Simulation summary

We ran r2SCAN meta-GGA on Sr2RhCu3 [Fmmm, no. 69] and found that its absorption of a small sphere in water (400 to 700 nm) is 17 μm²/μm³ and its absorption of a small sphere in water (700 to 1350 nm) is 7.2 μm²/μm³.
We ran r2SCAN meta-GGA on Cu2Al2Te3S [C2, no. 5] and found that its density is 4.98 g/cm³, its energy above competing phases is 34 meV/atom and its cohesive energy is 3.62 eV/atom.
We ran r2SCAN meta-GGA on pyrochlore Eu2Ti2O7 and found that its site moments (Eu) is 5.94 μB.
When Sc migration by the vacancy mechanism in HfO2 (polar orthorhombic, on Hf's site, paired with a vacancy of Hf, charge -5) is calculated with RPA+ on r2SCAN's orbitals (remark: The guest and the vacancy have formal charges of one sign, so they may repel, and be kept together only by the definition; The r2SCAN search in 96 sites also met a path whose top is at only about 2.2 eV; this method missed its lab check), the migration barrier (along [0 0 1]) is 2.81 eV.